Calculated properties

Au2Cu2TiS4 [I-42m], on the lattice of Ag2Cu2TiS4; HISS; calculated lowest direct bandgap: 2.653 eV
TiSi(210) [Pnma]/Ca4P2O(001) [I4/mmm] junction; r2SCAN+rVV10; d_min (film–substrate): 2.43 Å; potential step due to the interface dipole: 2.01 eV
InScAl6N8 [P3m1]; DFT (PBEsol); static εr: 10.1
8H-SiC; GFN1-xTB (tight binding); harmonic mean of the directional hole effective masses: 0.888 mₑ [measured: SiC (alpha, wurtzite, P63mc): hole mass 1 m_e (300 K)]
Gd3ReO8 [P21/c]; DFT (r2SCAN); density of states effective mass for electrons: 3.4 mₑ; effective DOS Nc (T = 300 K): 1.5e+20 per cm³; CB1–CB2 separation within the CBM spin channel: 0.02 eV; valence-band hole effective mass: 11 mₑ; hole density-of-states effective mass: 7.6 mₑ; VB effective density of states at room temperature: 5.3e+20 per cm³
Hf2TiS6 [P-3m1], +2% biaxial strain in the (0001) plane, other dimensions held; DFT (LDA); calculated lowest direct bandgap: 0.485 eV
K2MoO2(P2O7) [C2/c]; hybrid DFT (HSE06); calculated minimum vertical gap between the valence and conduction bands: 4.53 eV; calculated energy gap including spin-orbit interaction: 4.52 eV
LiCuCO3 [P2_1/c], chlorine at the oxygen position, site 4e at 0.14 -0.0 0.32, in the growth that favours it most; r2SCAN with HSE06 band edges; formation energy in the +1 charge state with the Fermi level at the valence band maximum: 2.06 eV; formation energy in the 0 charge state with the Fermi level at the valence band maximum: 2.96 eV; formation energy in the -1 charge state with the Fermi level at the valence band maximum: 4.02 eV
HfPdNiAl [F-43m]; hybrid DFT (HSE06); calculated VBM–CBM gap: 0.00 eV
Na4GeO4 [P-1]; DFT (r2SCAN); E above hull: 0.0 meV per atom; E_coh: 4.05 eV per atom; theoretical density: 3.14 g/cc
GeS [Amm2]; r2SCAN+rVV10; ρλ along the worst axis: 167 ×10⁻¹⁶ Ω m²
Mg7Si2B10 [Pmn2_1]; DFT (r2SCAN); resistivity scaling figure of merit ρ0 × λ: 20.9 10⁻¹⁶ Ω m²; best-axis ρλ product: 11.8 10⁻¹⁶ Ω m²; worst-axis ρλ product: 103.6 10⁻¹⁶ Ω m²; degree of current spin polarization (negative when minority-spin dominated): 0.00 %
BeSiAsP [Cc]; DFT (r2SCAN) (remark: signs depend on the cell's orientation); electronic part of the linear electro-optic coefficient r23: -1.09 pm/V; electronic part of the linear electro-optic coefficient r13: 1.09 pm/V; electronic part of the linear electro-optic coefficient r42: -1.07 pm/V; electronic part of the linear electro-optic coefficient r51: 1.07 pm/V; electronic part of the linear electro-optic coefficient r11: -0.42 pm/V; electronic part of the linear electro-optic coefficient r53: 0.07 pm/V
Ga7AlAsSb7 [R3m], neutral Sb-on-Ga antisite (site 6 of 7), 48-atom cell, from the pure elements; hybrid DFT (HSE06) (remark: doubtful: it includes the strain energy of another functional's geometry); defect formation enthalpy ΔHf: 2.35 eV
Hg3ZnTe4 [Amm2]; MACE-MPA-0 (machine-learned potential); shear modulus (VRH average): 15.00 GPa; E_VRH: 39.55 GPa; polycrystalline Poisson's ratio ν (Hill average): 0.318; longitudinal acoustic velocity (polycrystalline average): 2.845 km/s; polycrystalline transverse sound velocity: 1.469 km/s; Debye temperature from elastic constants: 149.5 K
Rb2MnIr3O12 [R-3m]; DFT (r2SCAN); absolute value of the spin moment μS at the Mn site (SOC included): 2.34 Bohr magnetons; absolute value of the spin moment μS at the Ir site (SOC included): 0.52 Bohr magnetons
In deposited on In2AsP(001); r2SCAN with HSE06 band edges (remark: this method failed a lab check: a barrier's change between two contacts on one III–V crystal; this method failed a lab check: a barrier's change between two nitrides or other such compounds on Si or Ge); barrier height ΦBn: 0.0939 eV; barrier height ΦBp: 0.657 eV
CsCaAt3 [P63/mmc]; DFT (r2SCAN); volume: 50.7 Å^3/atom
LaFeF6 [Fm-3m], +1.6% biaxial strain in the (110) plane, other dimensions held; CAM-B3LYP; frequency of the lowest Γ-point optical mode (negative values denote imaginary frequencies): 57.91 cm^-1
Ca4TeSeF4 [Cmmm], +3% biaxial strain in the (001) plane; PET-OMAD-S (machine-learned potential); volume: 18.6 Å^3/atom
Re2OF8 [C2/m]; r2SCAN+rVV10 shifted to the HSE06 gap; long-wavelength limit of the optical refractive index n∞: 2.89; optical dielectric constant: 8.33; Δn (long-wavelength limit): 2.358; birefringence at a wavelength of 589 nm: 0.553; direct absorption edge (α = 1 μm⁻¹): 1.02 eV; calculated excess of the optical onset over the energy gap: 0.00 eV
TaNbSi2P2 [P4mm]; AM05; N(E) within ~0.2 eV of EF: 0.238 states/eV per atom
Cs3NpSe4 [Cmmm]; r2SCAN+rVV10 shifted to the HSE06 gap; refractive index at 589 nm for light polarized along a: 2.26; refractive index at 589 nm for light polarized along b: 2.44; nc(589 nm): 2.54
MgPdF6 [R-3], at 300 K; DFT (r2SCAN); cubic force at classical thermal amplitudes (% of harmonic): 16; percentage contribution of four-phonon processes to the scattering of heat-carrying phonons: 9; coherences' conductivity κC as a percentage of total lattice thermal conductivity: 3
C10H4I2O3 [P-1]; r2SCAN+rVV10; E_f: -0.12 eV per atom
CsTlGeBr4 [I4mm]; r2SCAN+rVV10; ΔE(VB1–VB2): 1.89 eV
Ti3Co2Ga3 [P-62m]; DFT (r2SCAN); magnetic moment per atom: 0.00 μB per atom
Y2Fe2O7 [Fd-3m]; r2SCAN+U; log-log slope of magnetic moment versus volume: 0.29; bulk modulus (K): 188 GPa
CoNb2S6 [P-1]; r2SCAN+rVV10; log-log slope of magnetic moment versus volume: -0.15; bulk modulus (K): 32.2 GPa
ZrTaC [R3m]; LDA (VWN); N(E) within ~0.2 eV of EF: 0.643 states/eV per atom; average electron speed at the Fermi level: 3.981 10⁵ m/s
Zn4MnTe4Se [I-4]; r2SCAN+rVV10; C11: 76.7 GPa; C12: 37.6 GPa; C13: 43.2 GPa; C33: 71.9 GPa; C44: 29.8 GPa; C66: 24.4 GPa
cubic Ti2C, temperature: 300; Boltzmann equation in PET-MAD, on a structure that the potential relaxed and DFT didn't (remark: without scattering by electrons; metallic, and in good metals electrons carry most of the heat; the lattice part leaves out scattering by electrons, so may be too high); average lattice thermal conductivity at room temperature from the Boltzmann transport equation with a machine-learned potential: 28.12 W/mK; highest principal lattice thermal conductivity at room temperature from the Peierls–Boltzmann equation with a machine-learned force field: 28.12 W/mK; lattice contribution to the thermal conductivity at room temperature, minimized over direction (Boltzmann equation, ML interatomic potential): 28.12 W/mK; ratio of maximum to minimum directional lattice thermal conductivity at room temperature from the Boltzmann transport equation with a machine learning interatomic potential: 1.00; κL,avg (300 K, isotopically pure, BTE, MLIP): 29.63 W/mK; phonon thermal conductivity along a at room temperature from the BTE with MLIP force constants: 28.12 W/mK